Simulation summary

tetragonal BiThI in P4/nmm, tetragonal was studied in r²SCAN+rVV10, where its unit cell volume (6 atoms) equals 198.3 Å³ and its volume per atom equals 33.05 Å³.